DFT results

amorphous Al₀.₅₇Si₀.₄₃Ox; r2SCAN with HSE06's shift (remark: a learned potential made the glass); calculated Tauc bandgap Eg: 6.277 eV; index of refraction (n) for 633 nm light: 1.583
Cs₂BiTe₃ (Cmcm, no. 63); r2SCAN+rVV10; visible light transmittance of a 10 nm film: 69 %; width of the energy range where the principal components of Re ε differ in sign: 0.73 eV; average interband contribution to Im(ε) in the 800–2500 nm range: 2.1
Rb₂Li₂CeSe₄ (C2/m, no. 12); r2SCAN+rVV10; electron effective mass along the b axis: 22 m₀
ZnBeGe₂N₄ (I4̄, no. 82), carbon incorporated on the nitrogen sublattice (C(N)); r2SCAN with HSE06 band edges (remark: further charges may be stable); acceptor ionization energy (0/−1): 1.60 eV; E_CBM - E(0/−1): 2.22 eV
CdCrO₄ (C2/m, no. 12); r2SCAN shifted to the HSE06 gap; refractive index at 589 nm for light polarized at 31° to a: 2.14; b-axis refractive index at 589 nm: 2.18; index of refraction at 589 nm for light polarized 43° from the c-axis: 2.20
SbNTe (P2₁/c, no. 14), +2% (001) biaxial strain; HSE06+D3(BJ); calculated energy gap: 1.14 eV
Mg₂ZnTe₃ (Cc, no. 9), fluorine incorporated on the tellurium sublattice (F(Te)), Wyckoff 4a (0.38, 0.08, 0.14), at the chemical potential limit that most favors the defect; r2SCAN+rVV10 with HSE06 band edges; ΔHf (EF = E_VBM + Eg/2): 1.83 eV
Er₆CoTe₂(011) slab (Amm2, no. 38); RPBE; N adsorption energy (RPBE): -2.85 eV
AgAuZn (Cm, no. 8); DFT-r2SCAN; N_4d(EF) of Ag in states/(eV·Ag atom): 0.044; N_5d(EF) of Au in states/(eV·Au atom): 0.071; N_3d(EF) of Zn in states/(eV·Zn atom): 0.005
Mn₂Rh₆B (Fm3̄m, no. 225); DFT-r2SCAN; elastic modulus c11: 324 GPa; elastic modulus c12: 160 GPa; elastic modulus c44: 103 GPa
Sc₅MoN₆ (C2/m, no. 12); DFT-r2SCAN; DOS(EF): 0.12 per eV per atom
Co₂Ni₅Rh₄ (C2/m, no. 12); DFT-r2SCAN; mean atomic volume: 12.0 Å³ per atom